DFT results

According to r2SCAN+rVV10, InZnI3 (space group P42/nmc) has a volume of the conventional unit cell (40 atoms) of 1450 Å³.
According to DFT-PBEsol, AuIn4Sb5 (space group Imm2) has a conventional cell volume (Z = 2) of 667.3 Å³.
At the DFT-PBEsol level, L11 PtCu shows a unit-cell volume (hexagonal axes, Z = 3) of 80.07 Å³.
At the vdW-DF3-opt1 level, Ga2SrSe2Te2 (space group Cccm) shows a volume of the unit cell (Z = 4) of 820.9 Å³ and a volume per atom of 29.32 Å³.
According to DFT-PBEsol, CGeSi4 (space group Imm2) has a cell volume V of 199.8 Å³ and a number of formula units Z of 2.
According to DFT-r2SCAN, Ni2CoH4 (space group P4/mmm) has a unit cell volume (7 atoms) of 45.43 Å³.
At the DFT-r2SCAN level, Be4ZnS5 (space group P21) shows a unit cell volume of 308.4 Å³ and a number of atoms in the cell of 20.
According to DFT-r2SCAN, RuY12Ge8Si3 (space group Amm2) has a unit cell volume (Z = 2) of 1083 Å³.